Simulation summary

barium lanthanum titanium oxide BaLa₄Ti₄O₁₅ (No. 158) by HSEsol -> volume of the conventional unit cell (48 atoms) 588.0 Å³